RhCo3 in Pm-3m
functional: revPBE
total magnetic moment per formula unit: 6.06 μB

GaVCGe in R3m
functional: DFT (PBEsol)
total magnetic moment per formula unit: 0.40 μB

CrIr2Pt in P4/mmm
functional: DFT (r2SCAN)
total magnetic moment per formula unit: 1.94 μB

NiIn2GeO6 in R3
functional: r2SCAN+U
remark: the magnetic order is undecided
total magnetic moment per formula unit: 2.0 μB

BiV3O6 in Pna21
functional: r2SCAN+U+rVV10
total magnetic moment per formula unit: 0.00 μB

La2NCl in R-3m
functional: DFT (r2SCAN)
total magnetic moment per formula unit: 0.00 μB

Mg3CdTe4 in P63/mmc
functional: r2SCAN+rVV10
total magnetic moment per formula unit: 0.00 μB

MnFe3 in Pm-3m
functional: LDA+SOC
remark: doubtful
total magnetic moment per formula unit: 2.66 μB

MnCu2B4 in Immm
functional: hybrid DFT (HSE06)
remark: another spin order may be lower
total magnetic moment per formula unit: 3.12 μB

MgCoTi4O8 in F-43m
functional: DFT (PBEsol)
remark: doubtful; another spin order may be lower
total magnetic moment per formula unit: 1.01 μB

HfVF6 in Fm-3m
functional: DFT (PBEsol)
remark: other calculations of this phase find no net moment
total magnetic moment per formula unit: 3.00 μB

ZrNbCN in P4/mmm
functional: DFT (r2SCAN)
total magnetic moment per formula unit: 0.00 μB

La3MnN in P4/mmm
functional: hybrid DFT (HSE06)
remark: doubtful; another spin order may be lower
total magnetic moment per formula unit: 3.31 μB

LiTi2Se3 in R-3m
functional: DFT (r2SCAN)
total magnetic moment per formula unit: 0.00 μB

Ag2CoSiTe4 in I-42m
functional: BLYP
remark: another spin order may be lower
total magnetic moment per formula unit: 2.80 μB

ZnHf2Zr3Ta2O16 in P21
functional: DFT (r2SCAN)
total magnetic moment per formula unit: 0.00 μB

TiV2O7 in C2/c
functional: r2SCAN+U+rVV10
total magnetic moment per formula unit: 0.00 μB

alpha-GeS
functional: rev-vdW-DF2
total magnetic moment per formula unit: 0.00 μB

hexagonal perovskite RbMgH3 in P63/mmc
functional: DFT (r2SCAN)
total magnetic moment per formula unit: 0.00 μB

HfFe2B2 in I4/mmm
functional: DFT (LDA)
total magnetic moment per formula unit: 0.00 μB

Hf6PtC4 in Cmcm
functional: DFT (r2SCAN)
total magnetic moment per formula unit: 0.00 μB

Cr3NiSb4 in P-3m1
functional: DFT (PBEsol)
total magnetic moment per formula unit: 8.26 μB

Mn3GaN in Pm-3m
functional: hybrid DFT (HSE06)
total magnetic moment per formula unit: 9.19 μB

NdMnO4 in P21/c
functional: DFT (r2SCAN)
remark: 4f moments left out; the magnetic order is undecided
total magnetic moment per formula unit: 2.00 μB

Bi2InTe3 in P-3m1
functional: r2SCAN+rVV10
total magnetic moment per formula unit: 0.00 μB

KI in Pm-3m
functional: r2SCAN+rVV10
total magnetic moment per formula unit: 0.00 μB

Na2PdH2 in I4/mmm
functional: DFT (r2SCAN)
total magnetic moment per formula unit: 0.00 μB

TlFeF6 in R-3
functional: PBE0
total magnetic moment per formula unit: 0.00 μB

D019 Fe3Ga in P63/mmc
functional: GAM
total magnetic moment per formula unit: 7.76 μB

Bi2FeO6 in C2/c
functional: DFT (r2SCAN)
total magnetic moment per formula unit: 0.00 μB

BaLaFeTiO6 in F-43m
functional: r2SCAN+U
total magnetic moment per formula unit: 0.00 μB

Ta2CrFe3 in R-3m
functional: DFT (LDA)
total magnetic moment per formula unit: 0.28 μB